Cs2LiPuAt6 in Fm-3m was studied in r²SCAN+rVV10, where its theoretical VBM-to-CBM gap of the insulating spin channel equals 3.02 eV. Within r2SCAN, MnCoRhSb in F-43m is found to have a theoretical VBM-to-CBM gap of the insulating spin channel of 0.70 eV. Within r²SCAN+U, Ba4NiOs2O12 in R-3m is found to have a theoretical VBM-to-CBM gap of the insulating spin channel of 1.84 eV. CuMnS2 in P-4m2 was studied in r2SCAN, where its theoretical VBM-to-CBM gap of the insulating spin channel equals 1.80 eV.